First-principles data

At the DFT (PBE) level, TmMn₆Al₆ (space group No. 71) shows a cell volume of 374.7 Å³, a number of atoms in the cell of 26 and a volume per atom of 14.41 Å³. At the r2SCAN meta-GGA level, full-Heusler Co₂MnSn shows a cell volume of 210.7 Å³ and a number of atoms in the cell of 16. At the mBEEF level, MgHfZnGa (space group No. 47) shows a cell volume of 68.49 Å³ and a number of formula units Z of 1. At the PET-OMat-S (machine-learned potential) level, Fe2NiSn (space group Ama2) shows a cell volume (Z = 4) of 218.7 Å³ and a volume per atom of 13.67 Å³. At the DFT-LDA level, zirconium disulfide (space group No. 186) shows a cell volume of 128.0 Å³ and a number of formula units Z of 2. At the DFT-LDA level, BaSrAl₄O₈ (space group No. 1) shows a cell volume of 194.0 Å³ and a number of formula units Z of 1. According to DFT (PBE), Y₂ScAl₃N₆ (space group No. 47) has a cell volume (12 atoms) of 138.6 Å³. At the MACE-MPA-0 (machine-learned potential) level, L12 LuAl₃ shows a cell volume of 73.89 Å³, a number of atoms in the cell of 4 and a volume per atom of 18.47 Å³. According to r2SCAN meta-GGA, Ca₂MgNi₃Ge₄ (space group No. 115) has a cell volume of 172.7 Å³ and a number of atoms in the cell of 10. At the DFT (PBEsol) level, W₂Co₆AlCu₃ (space group No. 107) shows a cell volume (Z = 2) of 278.3 Å³ and a volume per atom of 11.59 Å³. According to MACE-MPA-0 (machine-learned potential), La₅YNi₄Au₄ (space group No. 2) has a cell volume of 335.0 Å³ and a number of atoms in the cell of 14. According to r2SCAN meta-GGA, Na₃Pu₂TiS₆ (space group No. 12) has a cell volume of 530.9 Å³, a number of atoms in the cell of 24 and a volume per atom of 22.12 Å³. At the r2SCAN meta-GGA level, Ge3Si2C (space group P3m1) shows a cell volume (6 atoms) of 109.1 Å³. At the DFT (PBEsol) level, Ba₃Al₄O₉ (space group No. 163) shows a cell volume of 544.6 Å³ and a number of formula units Z of 2. According to r2SCAN meta-GGA, Y2Ag2Zn3 (space group C2/m) has a cell volume of 276.8 Å³, a number of formula units Z of 2 and a volume per atom of 19.77 Å³. At the MACE-MPA-0 (machine-learned potential) level, MgTi₅Ni₆ (space group No. 71) shows a cell volume of 332.5 Å³, a number of formula units Z of 2 and a volume per atom of 13.85 Å³. According to PET-OMat-S (machine-learned potential), Ir₃Pt (space group No. 139) has a cell volume (Z = 4) of 236.2 Å³. At the PBE+U level, Eu₂ZnB₆O₁₂ (space group No. 148) shows a cell volume (hexagonal axes) of 706.2 Å³ and a number of atoms in the cell of 63. According to r2SCAN meta-GGA, Mg2Hg2SeTe3 (space group P3m1) has a cell volume of 265.3 Å³, a number of formula units Z of 1 and a volume per atom of 33.16 Å³. At the r2SCAN+rVV10 level, Hf3ZrAu4In2 (space group Amm2) shows a cell volume (40 atoms) of 790.1 Å³. According to r2SCAN+U, Cu2V2O7 (space group P-1) has a cell volume of 268.4 Å³ and a number of formula units Z of 2. At the r2SCAN+rVV10 level, Ti₃FeN (space group No. 63) shows a cell volume (Z = 4) of 249.1 Å³. At the PET-OMat-S (machine-learned potential) level, tin carbide (space group No. 156) shows a cell volume (20 atoms) of 328.0 Å³. According to DFT (PBE), Hf2GeSiO8 (space group I-4) has a cell volume of 245.2 Å³ and a number of formula units Z of 2.